{"formula": "NiAgSb2", "sg": "P-3m1", "xc": "DFT (PBEsol)", "basal-plane ρλ [10⁻¹⁶ Ω m²]": 11.36, "c-axis resistivity–mean free path product [10⁻¹⁶ Ω m²]": 20.99}
{"formula": "NbCuO3", "sg": "P2_1/c", "case": "(0 1 0) surface plane, terminated by 2 O over O, from the bulk band edges", "xc": "r2SCAN meta-GGA", "surface electron affinity (EA) [eV]": 4.67}
{"formula": "ordered BCl1.5I1.5", "sg": "P-6", "case": "at 1.5 gigapascals", "xc": "rVV10", "lowest zone-centre optic mode frequency (negative when imaginary) [1/cm]": 44.25}
{"formula": "xenotime-type ScAsO4", "case": "evaluated at temperature T = 300 K", "xc": "r2SCAN meta-GGA", "force from third-order IFCs as % of that from second-order IFCs at classical thermal displacements": 14, "% of heat-carrying phonon scattering from 4ph processes": 7, "off-diagonal contribution to lattice thermal conductivity in percent": 5}
{"formula": "CoDy2Ge2", "sg": "C2/m", "xc": "r2SCAN meta-GGA", "intraband plasma frequency [eV]": 1.56, "rms Fermi velocity ⟨v_F²⟩^(1/2) [×10⁵ m/s]": 2.03, "ρ_0 × λ [×10⁻¹⁶ Ω m²]": 46.1, "plasma frequency along the direction where it is lowest [eV]": 1.14, "ħω_p (max) [eV]": 1.96, "ρ × λ (best axis) [×10⁻¹⁶ Ω m²]": 30.4}
{"formula": "SnBa3Te4", "sg": "P4/mmm", "xc": "r²SCAN+rVV10 shifted to the HSE06 gap", "computed absorption onset energy minus bandgap [eV]": 0.01, "E_onset (direct absorption, α = 10/μm) [eV]": 1.70, "α at 589 nm (direct transitions only) [per μm]": 38, "ideal solar cell efficiency η (thickness L = 0.5 μm, direct absorption) [%]": 32.3}
{"formula": "ZnMgCd6S6Se2", "sg": "Fmm2", "xc": "r2SCAN meta-GGA", "electron effective mass [m_e]": 0.16}
{"formula": "AlInZnTeSe3", "sg": "P1", "case": "n-type conduction", "xc": "HSE06+SOC", "S at carrier concentration 1e+18 cm⁻³ and T = 900 K [uV/K]": -448, "S at carrier concentration 1e+19 cm⁻³ and T = 900 K [uV/K]": -260, "S at carrier concentration 1e+20 cm⁻³ and T = 900 K [uV/K]": -137}
{"formula": "Ag3Er2CsTe5", "sg": "Cmcm", "xc": "r²SCAN+rVV10", "electron effective mass m_n* (density of states) [m_e]": 0.84, "effective density of states in the conduction band at room temperature [cm^-3]": 1.9e+19, "energy distance from the lowest conduction band to the next [eV]": 0.00, "hole mass [m_e]": 0.38, "m_dh* [m_e]": 0.49, "effective density of states in the valence band at room temperature [cm^-3]": 8.7e+18}
{"formula": "CuNaKCl3", "sg": "Cmcm", "xc": "r2SCAN meta-GGA", "hole eff. mass (a direction) [m_e]": 3.5, "c-axis hole effective mass [m_e]": 29}
{"formula": "ScCdAgBr6", "sg": "P-31c", "xc": "r²SCAN+rVV10", "zz component of the Ag electric-field-gradient tensor in its principal axis system [×10²¹ V/m²]": -0.69, "EFG asymmetry parameter η at the Ag site": 0.00, "zz component of the Cd electric-field-gradient tensor in its principal axis system [×10²¹ V/m²]": 0.62, "EFG asymmetry parameter η at the Cd site": 0.00, "zz component of the Sc electric-field-gradient tensor in its principal axis system [×10²¹ V/m²]": -0.103, "EFG asymmetry parameter η at the Sc site": 0.00}
{"formula": "AgZn6Al2", "sg": "C2/m", "xc": "r2SCAN meta-GGA", "⟨V_Bader⟩(Ag) [Å3]": 21.4, "⟨V_Bader⟩(Zn) [Å3]": 16.5, "⟨V_Bader⟩(Al) [Å3]": 12.2}
{"formula": "P in place of Si at the interface of Pt2Si(001) on Si(001)", "case": "1.69×10¹⁴ per cm²", "xc": "HSE06 hybrid DFT", "remark": "the Fermi level reaches a band edge; an idealized interface; the same calculation in r2SCAN failed its lab check", "n-type SBH [eV]": -0.01, "p-type SBH [eV]": 1.16}
{"formula": "Ga4Ag2Sr3", "sg": "C2/m", "xc": "r2SCAN meta-GGA", "volume-normalized absorption cross section of a small nanosphere in water (400–700 nm) [μm²/μm³]": 35, "volume-normalized absorption cross section of a small nanosphere in water (700–1350 nm) [μm²/μm³]": 5.4}
{"formula": "apatite Ca5P3O12F(11-20)/monoclinic Zn3Mo2O9(001) interface", "xc": "r²SCAN+rVV10", "work of separation (WoS) [J/m2]": 0.805, "shortest interatomic distance across the interface [angstrom]": 1.90, "interfacial dipole shift [eV]": -0.789}
{"formula": "ZnCdHg2S4", "sg": "I-42m", "case": "Cr_Zn defect", "xc": "r²SCAN with HSE06 band edges", "remark": "further charges may be stable", "ZPL position for electron capture by a center of charge +2 [eV]": 0.79, "Franck-Condon shift d_FC for capture of an electron by a center of charge +2 [eV]": 0.41, "mean phonon energy ħω for electron capture at q = +2 [meV]": 30, "S (Huang–Rhys, lower bound) for e⁻ capture at q = +2": 13.4, "classical activation energy for non-radiative electron capture by a centre of charge +2 [eV]": 0.09, "photoluminescence peak energy for radiative recombination of a conduction-band electron with the defect in charge state +2 [eV]": 0.38}